Calculated properties

formula	space group	theory	result
Ba1 Mo2 O6	#2	DFT (r2SCAN)	volume 15 Å³/atom
Ag2Ga	P-62m	DFT (r2SCAN)	mean Bader charge (Ag) -0.10 e; mean Bader charge (Ga) 0.21 e
Tl2MgTe4	R-3m	optB86b-vdW	density 6.32 g/cm³; energy above competing phases 152 meV/atom; states at Fermi level 0.05 per eV per atom
Br1 Np1 O2	#11	r2SCAN+rVV10 shifted to the HSE06 gap	calculated onset above band gap 0.18 eV; onset of direct absorption at 10 per μm 3.08 eV; direct absorption at 589 nm 0.00 per μm; efficiency of an ideal solar cell 0.5 μm thick by direct absorption 11.3 %